First-principles data

K2TlTaO4 (space group Fmm2, orthorhombic) / r2SCAN meta-GGA / energy above hull (E_hull): 93 meV/atom / cohesive energy: 5.06 eV/atom / mass density: 5.08 g/cc / E_form (SOC): -2.155 eV/atom
Ca2PtP (space group Amm2, orthorhombic) / r2SCAN meta-GGA / ε1 at 633 nm: 8.6 / imaginary part of the relative permittivity at 633 nm: 12
LuRh4B4 (space group I4_1/acd, tetragonal) / r2SCAN meta-GGA / formation energy from the elements: -0.61 eV/atom
TlZnPuTe3 (space group Cmcm, orthorhombic) / r²SCAN+rVV10 / formation energy from the elements: -0.86 eV/atom
Sr2InSn4 (space group P2_1/m, monoclinic) / r2SCAN meta-GGA / avg. Bader charge (Sr): 1.36 e / avg. Bader charge (In): -0.19 e / avg. Bader charge (Sn): -0.64 e
LuSi on Si(110), with segregated Sb / r2SCAN meta-GGA / interfacial energy γ: 0.99 J/m2
ZnAl2S2TeSe (space group P1, triclinic), constrained to the ZnGa2S2TeSe lattice / DD-RSH-CAM / calculated bandgap energy: 3.32 eV
NdCrGe3 (space group P6_3/mmc, hexagonal) / r2SCAN meta-GGA / partial DOS of Nd 5d states at EF per eV and Nd atom: 0.22 / partial DOS of Cr 3d states at EF per eV and Cr atom: 0.42 / partial DOS of Ge 4s states at EF per eV and Ge atom: 0.030 / partial DOS of Ge 4p states at EF per eV and Ge atom: 0.13
La2MnN3 (space group Immm, orthorhombic) / r2SCAN meta-GGA (remark: without LO-TO splitting) / top zone-centre optical mode: 510 1/cm
GaAl3P2As2 (space group Pmm2, orthorhombic), external pressure of 6 GPa / DFT (PBEsol) / lowest zone-center optical phonon frequency (negative if imaginary): 67.33 1/cm / Tr(κL)/3 at 300 K: 28.29 W/m·K / mean phonon thermal conductivity κph at 300 K, excluding phonon-isotope scattering: 28.52 W/m·K
K2MgBr2Cl2 (space group I4/mmm, tetragonal) / r²SCAN+rVV10 / effective hole mass parallel to the ab plane: 3.6 m₀ / effective mass of holes in the c direction: 1.4 m₀
monoclinic ZrO2, fluorine–lanthanum complex (F_i–La_Zr) / PBE0 (remark: the host may rearrange around La_Zr–F_i(0); the host may rearrange around F_i(0); F_i can rearrange into a lower defect) / E_bind for La_Zr^{0} + F_i^{0} -> (La_Zr–F_i)^{0} (energy released on pairing): 2.43 eV
Lu2ZnO4 (space group Fd-3m, cubic) / r2SCAN meta-GGA / energy above hull (E_hull): 140 meV/atom / cohesive energy: 6.16 eV/atom / mass density: 8.48 g/cc
Mg3BSb3 (space group P63/m) / HSE06 hybrid DFT / calculated bandgap energy: 1.48 eV
BaSrMgAsP (space group Cmc21) / r²SCAN+rVV10 / one-dimensional r.m.s. amplitude of vibration of barium atoms at 0 K: 0.041 Å / one-dimensional r.m.s. amplitude of vibration of strontium atoms at 0 K: 0.043 Å / one-dimensional r.m.s. amplitude of vibration of magnesium atoms at 0 K: 0.059 Å / one-dimensional r.m.s. amplitude of vibration of arsenic atoms at 0 K: 0.043 Å / one-dimensional r.m.s. amplitude of vibration of phosphorus atoms at 0 K: 0.054 Å
Ti2VPd (space group Fm-3m, cubic) / r2SCAN meta-GGA / rigidity modulus: 53 GPa / Young's modulus: 141 GPa
Ca2MgAu2 (space group C2/m, monoclinic) / r2SCAN meta-GGA / total DOS at the Fermi energy calculated with SOC: 0.47 per eV per atom
Ge4Se3S (space group P-1, triclinic) / r²SCAN+rVV10 and r²SCAN / wavenumber of the most intense Raman band: 185 1/cm / Raman peak area percent (strongest line): 35 / scattering efficiency of the strongest Raman-active phonon: 25000 ×10⁻⁹ per cm per sr / sum of the scattering efficiencies of all Raman lines: 72000 ×10⁻⁹ per cm per sr / average electronic dielectric constant: 12.26
ZnZrO3 (space group R-3c, rhombohedral) / HSE06 hybrid DFT / electronic part of the relative permittivity (εel): 4.24 / RI: 2.06 / n_max − n_min: 0.040 / normal-incidence reflectance below the band gap: 0.120 / αe: 7.45 Å³ per formula unit
YNi2Ga2 (space group I4/mmm) / r2SCAN meta-GGA / worst-axis resistivity scaling figure of merit ρ0 × λ: 16.4 ×10⁻¹⁶ Ω m²
Li2TcBr6 (space group R-3, rhombohedral) / r²SCAN+rVV10 / (Vxx − Vyy)/Vzz at the Br site: 0.03 / magnitude of e²qQ/h at the Br site: 226 MHz / highest-frequency Br NQR line: 113 MHz
Rb4AgZn3F12 (space group Im-3m, cubic) / r2SCAN meta-GGA / Rb 4p electron count per atom (filled states): 6.0 / DOS-weighted average of E − EF over occupied Rb 4p states: -8.52 eV / Ag 4d electron count per atom (filled states): 9.4 / DOS-weighted average of E − EF over occupied Ag 4d states: -2.52 eV / Zn 3d electron count per atom (filled states): 9.9 / DOS-weighted average of E − EF over occupied Zn 3d states: -4.25 eV
ZrNi15Si4 (space group P4/mmm, tetragonal) / r2SCAN meta-GGA / interband contribution to ε2 at 3 eV: 12 / interband contribution to ε2 at 5 eV: 8.5
VTl2F4 (space group I4/mmm, tetragonal), under biaxial strain of +2.4% in the (001) plane / r2SCAN meta-GGA / net magnetic moment μ: 0.43 Bohr magnetons per atom
NbPd (space group P4/mmm, tetragonal) / DFT-LDA / density of states within about 0.2 eV of the Fermi energy: 0.739 states/eV per atom / average vF: 5.520 10⁵ m/s / Voigt–Reuss–Hill shear modulus: 88.19 GPa / VRH Young's modulus: 234.7 GPa / elastic constant C11: 411.2 GPa / elastic constant C12: 108.9 GPa
Li4DyY3S8 (space group R-3m, rhombohedral) / r2SCAN meta-GGA / formation energy from the elements: -2.12 eV/atom
CaTeO4 (space group Pbcn), electrons / r²SCAN + SOC / maximum PF/τ at 300 K: 3.0 ×10¹⁰ W/(m K² s) / maximum PF/τ at 600 K: 8.3 ×10¹⁰ W/(m K² s) / maximum PF/τ at 900 K: 14 ×10¹⁰ W/(m K² s)
Fe15O16 (space group C2/m, monoclinic) / r²SCAN+U / calculated smallest valence-to-conduction band separation at the same k-point: 1.54 eV
Au6SnSb (space group I4/mmm, tetragonal) / r2SCAN meta-GGA / unscreened intraband plasma energy: 5.31 eV / lowest unscreened intraband plasma energy over electric-field directions: 4.92 eV / ħω of the lowest plasmon: 12.47 eV / −Re(ε)/Im(ε) at a wavelength of 633 nm: 0.55 / αs (opaque sample): 28 % / light transmittance τv of a 10 nm layer: 17 %
GaBr2, (001) film, film thickness ~10 Å / HSE06 hybrid DFT / CBM depth below vacuum: 3.29 eV
MnPt3O6 (space group Cmmm) / r²SCAN+U / size of the spin moment per manganese atom with spin-orbit interaction included: 4.29 Bohr magnetons
Pd3Cu5 (space group Cmmm, orthorhombic), +1.6% uniaxial deformation along [001] / MEAM (force field) (remark: without LO-TO splitting) / top zone-centre optical mode: 205 1/cm